First-principles data

compound; space group; method; remark; result
C2H8N4O3; P21/c, no. 14; r²SCAN+rVV10; -; "energy above the ground-state hull 78 meV atom⁻¹; E_coh per atom 4.24 eV/atom; theoretical density 1.62 g/cm^3"
Li on AlN(10-10); -; r²SCAN with HSE06 band edges; this method failed its lab check; "electron injection barrier 2.58 eV; hole injection barrier 3.03 eV"